Simulation summary

r²SCAN+rVV10 run on MgSO4 [C2/m] finished: magnetic moment = 0.00 μB per formula unit
r2SCAN meta-GGA run on Pd3AuBi2Sb6 [R-3] finished: total spin moment = 0.00 μB per formula unit
r²SCAN+rVV10 run on barium bromide iodide [Pnma] finished: magnetic moment = 0.00 μB/formula unit
HSE06 hybrid DFT run on Th2N2Se [P63/mmc] finished: magnetic moment = 0.00 μB/formula unit
DFT (PBEsol) run on RuCo3 [Pm-3m] finished: magnetic moment per formula unit = 3.44 μB
r2SCAN meta-GGA run on MgZr2SiSb2 [P-4m2] finished: net moment = 0.00 μB/formula unit
r2SCAN meta-GGA run on Na2LaPuS4 [P2/m] finished: net moment = 5.00 μB/formula unit
r2SCAN meta-GGA run on CaOs2P2 [I4/mmm] finished: total magnetic moment = 0.00 μB/formula unit